Simulation summary

At the r²SCAN level, monoclinic LaAg<sub>5</sub>Te<sub>4</sub> in C2/m shows a unit-cell volume of 572.3 Å³ and a number of atoms in the cell of 20. According to PET-MAD-S 1.6 (machine-learned potential), trigonal NbWTiC<sub>3</sub> in P3m1 has a unit-cell volume (6 atoms) of 80.21 Å³ and a volume per atom of 13.37 Å³. At the r2SCAN+rVV10 level, monoclinic RbHg<sub>2</sub>S<sub>2</sub>Br in P2<sub>1</sub>/m shows a unit-cell volume (12 atoms) of 400.4 Å³. According to GGA-PBE, LaYRu4 in P-3m1 has a unit-cell volume (12 atoms) of 221.8 Å³ and a volume per atom of 18.48 Å³. According to r²SCAN, M'-YTaO4 in P2/c has a unit-cell volume (Z = 2) of 147.5 Å³. According to GGA-PBEsol, CuAu-type NiPt has a unit-cell volume of 25.65 Å³ and a number of formula units Z of 1. According to HSE, cubic ZrIr in Pm-3m has a unit-cell volume of 35.34 Å³, a number of atoms in the cell of 2 and a volume per atom of 17.67 Å³. At the r²SCAN level, Hf2ReB2 in P4/mbm shows a unit-cell volume (10 atoms) of 129.7 Å³. According to r²SCAN, tetragonal TiTc<sub>2</sub> in I4/mmm has a unit-cell volume of 87.72 Å³, a number of formula units Z of 2 and a volume per atom of 14.62 Å³. According to GGA-PBE, AlF3 in R-3m has a unit-cell volume (hexagonal axes) of 146.6 Å³ and a number of formula units Z of 3. At the r²SCAN level, L12 Pt<sub>3</sub>Sn in Pm-3m shows a unit-cell volume (Z = 1) of 65.23 Å³ and a volume per atom of 16.31 Å³. According to GGA-PBEsol, orthorhombic Pd<sub>2</sub>GeSi in Pmc2<sub>1</sub> has a unit-cell volume (8 atoms) of 121.5 Å³.